Calculated properties

Crystal	Symmetry	Functional	Result
RuIn3	#136	BLYP	cell volume V 400.0 Å³; number of atoms in the cell 16
zinc-blende CdTe	#216	DFT (PBEsol)	unit cell volume 274.7 Å³; number of formula units Z 4; volume per atom 34.33 Å³
BaY	#194	r²SCAN+SOC	unit cell volume 171.4 Å³; number of formula units Z 2
Ba2SeTe	R-3m	HSE06 hybrid DFT	cell volume (hexagonal axes) 478.5 Å³; number of atoms in the cell 12; volume per atom 39.87 Å³
Ti3Co2Cu3	#189	r2SCAN meta-GGA	cell volume 105.9 Å³; number of atoms in the cell 8
Ba2PtCu3Sb4	#115	r2SCAN meta-GGA	unit cell volume 238.4 Å³; number of atoms in the cell 10; volume per atom 23.84 Å³
Sr2TiVO6	C2/m	r²SCAN+U	cell volume 234.0 Å³; number of formula units Z 2
In3Te	#229	r²SCAN+rVV10	volume of the conventional unit cell 232.4 Å³; number of formula units Z 2; volume per atom 29.05 Å³